Calculated properties

1. O1-CoO2: r2SCAN+U total magnetic moment 0.00 μB per formula unit